Calculated properties

r²SCAN predicts that hexagonal YZnAl (P6_3/mmc) has an energy above the convex hull of 9 meV/atom, a cohesive energy per atom of 3.57 eV atom⁻¹, a total DOS at the Fermi energy of 0.57 per eV per atom, an unrenormalised electronic heat capacity coefficient of 3.99 mJ/(mol K²) and a mass density of 4.86 g/cm^3.

r²SCAN predicts that hexagonal Ti3Ni2IrAl3 (P-62m) has an energy above the convex hull of 97 meV/atom, a cohesive energy per atom of 5.23 eV atom⁻¹, a total DOS at the Fermi energy of 0.39 per eV per atom, an unrenormalised electronic heat capacity coefficient of 8.37 mJ/(mol K²), a mass density of 6.88 g/cm^3 and a formation enthalpy with spin-orbit coupling of -0.640 eV atom⁻¹.

r2SCAN+U gives monoclinic NaCrF4 (P2_1/c) a constant-volume heat capacity at 50 K of 21.0 J/(mol K), a constant-volume heat capacity at 100 K of 58.2 J/(mol K), a constant-volume heat capacity at 200 K of 103.2 J/(mol K), a constant-volume heat capacity at 298 K of 123.6 J/(mol K), a constant-volume heat capacity at 600 K of 142.2 J/(mol K) and a constant-volume heat capacity at 1000 K of 147.0 J/(mol K).

PET-MAD, harmonic, at constant volume, on a structure that the potential relaxed and DFT didn't predicts that monoclinic Zr3CO4 (P2_1/m) has a constant-volume heat capacity CV at 298 K (MLIP, harmonic approximation) of 151.2 J/(mol K).

r2SCAN+rVV10 predicts that monoclinic TlH8Te2 (C2/m) has an energy above the convex hull of 92 meV/atom, a cohesive energy per atom of 2.33 eV atom⁻¹, a total DOS at the Fermi energy of 0.18 per eV per atom, an unrenormalised electronic heat capacity coefficient of 4.6 mJ/(mol K²), a mass density of 3.76 g/cm^3 and a formation enthalpy with spin-orbit coupling of 0.049 eV atom⁻¹.

a learned potential, harmonic, on a structure that the potential relaxed and DFT didn't gives monoclinic K4Ag4BrF15 (Cm) an upper-to-lower edge frequency ratio of the lowest phonon band gap (machine-learning potential, 1 if no gap) of 1.09, a zero-point energy from a machine-learned potential of 44.7 meV/atom and a S_vib (298 K, MLIP) of 744 J/(mol K).

PET-OMAD-S (machine-learned potential) gives tetragonal ordered Sn0.25Si0.25Ge0.5 (P-4m2) an entropy at 298.15 K of 33.74 J/(mol K).

PBEsol+DMFT predicts that monoclinic MnRuP4 (P2/m) (same cell size and shape as MnRuAs4) has a γ of 38.874 mJ/(mol K²).

PBEsol+DMFT predicts that cubic perovskite BaCrO3 (Pm-3m) (remark: not the ground state) has a γ of 29.665 mJ/(mol K²).

PBEsol+DMFT predicts that Ti2WAl2 (C2/m) (-2.4% biaxial strain in the (001) plane) has a γ of 8.355 mJ/(mol K²).

r2SCAN+U gives monoclinic CrSnO4 (P2_1/c) a constant-volume heat capacity at 50 K of 9.6 J/(mol K), a constant-volume heat capacity at 100 K of 35.4 J/(mol K), a constant-volume heat capacity at 200 K of 82.2 J/(mol K), a constant-volume heat capacity at 298 K of 109.2 J/(mol K), a constant-volume heat capacity at 600 K of 136.8 J/(mol K) and a constant-volume heat capacity at 1000 K of 144.6 J/(mol K).

r²SCAN gives trigonal TiCo3Ga2 (P-3m1) an energy above the convex hull of 8 meV/atom, a cohesive energy per atom of 4.48 eV atom⁻¹, a total DOS at the Fermi energy of 0.25 per eV per atom, an unrenormalised electronic heat capacity coefficient of 3.60 mJ/(mol K²) and a mass density of 8.33 g/cm^3.

PBEsol+DMFT gives Cr4PtPdNi2 (Cmmm) (at 10 GPa) a γ of 30.904 mJ/(mol K²).

PBEsol+DMFT predicts that the (110) facet of full-Heusler TiFe2Si (4.0 Å slab) has a γ of 26.032 mJ/(mol K²).

r²SCAN predicts that Ca3Ni2In5 (P4/mbm) has an energy above the convex hull of 28 meV/atom, a cohesive energy per atom of 3.20 eV atom⁻¹, a total DOS at the Fermi energy of 0.45 per eV per atom, an unrenormalised electronic heat capacity coefficient of 10.7 mJ/(mol K²) and a mass density of 5.97 g/cm^3.

r²SCAN gives tetragonal Ca2NiIr3Sn4 (P-4m2) an energy above the convex hull of 65 meV/atom, a cohesive energy per atom of 4.78 eV atom⁻¹, a total DOS at the Fermi energy of 0.58 per eV per atom, an unrenormalised electronic heat capacity coefficient of 13.6 mJ/(mol K²), a mass density of 9.31 g/cm^3 and a formation enthalpy with spin-orbit coupling of -0.441 eV atom⁻¹.